Simulation summary

rhombohedral Ba₂Rh₂Zn [R3̄m] | SevenNet-0 (machine-learned potential) (remark: doubtful: it relaxed to a cell whose proportions differ from the given one's by over 8%) | cell volume (hexagonal axes, Z = 3) 544.5 Å³
tetragonal AlGaSb₂ [P4̄m2] | PET-MAD-S 1.6+D3(BJ) (machine-learned potential) | cell volume 115.1 Å³ | number of formula units Z 1 | volume per atom 28.78 Å³